## Pd7Fe in Fm-3m
HSE06 results
unit-cell volume: 471.2 Å³
number of atoms in the cell: 32

## NiPtAl$_3$ in #11
r²SCAN results
conventional cell volume (Z = 2): 148.0 Å³

## Ag2ZrGa in Cmcm
r²SCAN results
cell volume V (Z = 8): 588.5 Å³

## Hf$_3$ZrO$_8$ in #121
r²SCAN+rVV10 results
unit cell volume: 264.9 Å³
number of atoms in the cell: 24

## Nb$_8$Fe in #69
HSE06 results
cell volume: 610.3 Å³
number of formula units Z: 4

## Ca$_2$Co$_{11}$O$_{22}$ in #1
r²SCAN+U results
unit cell volume (35 atoms): 403.5 Å³

## Pb$_2$Sn$_2$SeS$_3$ in #65
r²SCAN results
cell volume V: 420.8 Å³
number of formula units Z: 2

## tetragonal pentavanadium trisilicide
r²SCAN results
cell volume V: 410.6 Å³
number of formula units Z: 4
volume per atom: 12.83 Å³

## niobium disulphide (NbS$_2$) in #88
MACE-MPA-0 (machine-learned potential) results
remark: doubtful: it relaxed to a cell whose proportions differ from the given one's by over 8%
unit cell volume (Z = 32): 1964 Å³

## In$_4$AsSb$_3$ in #42
MACE-MPA-0 (machine-learned potential) results
volume of the unit cell (32 atoms): 1103 Å³
volume per atom: 34.48 Å³

## Tl$_2$SrUSe$_4$ in #10
r²SCAN+rVV10 results
unit-cell volume (Z = 1): 245.1 Å³

## huntite-type yttrium aluminum borate
B3LYP results
unit cell volume (hexagonal axes, Z = 3): 549.0 Å³

## CrGe$_2$S$_3$ in #71
r²SCAN results
cell volume: 221.2 Å³
number of formula units Z: 2

## BaCoNiP$_2$ in #119
LDA results
unit cell volume: 170.1 Å³
number of formula units Z: 2

## Sc$_2$CoIn$_8$ in #123
PBEsol results
conventional cell volume: 231.5 Å³
number of atoms in the cell: 11
volume per atom: 21.05 Å³

## Y$_2$Re$_2$I in #194
r²SCAN+rVV10 results
cell volume (10 atoms): 259.8 Å³
volume per atom: 25.98 Å³

## BePtO3 in R-3c
r²SCAN results
unit cell volume (hexagonal axes, 30 atoms): 280.5 Å³
volume per atom: 9.350 Å³

## SrMn$_2$Te$_3$ in #164
PBEsol results
remark: not the ground state
cell volume V: 161.9 Å³
number of atoms in the cell: 6
volume per atom: 26.98 Å³

## RuPtO$_4$ in #65
r²SCAN results
unit-cell volume: 127.8 Å³
number of formula units Z: 2

## SnGe in R3m
PBE results
unit cell volume (hexagonal axes, 30 atoms): 923.1 Å³

## copper(II) selenate (CuSeO$_4$) in #20
r²SCAN results
volume of the conventional unit cell (24 atoms): 335.8 Å³

## Ru2AgNiAl4 in P4mm
optB88-vdW results
unit-cell volume: 111.7 Å³
number of formula units Z: 1

## Ba$_2$Sc$_2$Sb$_2$S in #139
r²SCAN+rVV10 results
conventional cell volume: 423.1 Å³
number of formula units Z: 2

## PbLaO in #129
r²SCAN results
cell volume V: 145.6 Å³
number of formula units Z: 2

## Ba$_4$B$_{11}$O$_{20}$F in #36
BLYP results
volume of the conventional unit cell: 1875 Å³
number of atoms in the cell: 144

## In6NP4As in P3m1
LAK results
unit-cell volume (12 atoms): 305.4 Å³

## ScGeO in P4/nmm
PBEsol results
cell volume V (Z = 2): 83.94 Å³

## La$_6$BiPSe$_4$ in #12
PET-OMat-S (machine-learned potential) results
cell volume (24 atoms): 712.4 Å³

## SnSiO$_4$ in #4
r²SCAN results
unit cell volume (12 atoms): 213.6 Å³
volume per atom: 17.80 Å³

## Ti$_5$WZn$_2$ in #139
PBEsol results
unit cell volume (16 atoms): 248.2 Å³

## HfTaCAs in #186
r²SCAN results
conventional cell volume: 119.0 Å³
number of atoms in the cell: 8
volume per atom: 14.87 Å³

## Zr$_2$AuAs$_4$ in #115
LDA results
cell volume V: 130.9 Å³
number of atoms in the cell: 7
volume per atom: 18.70 Å³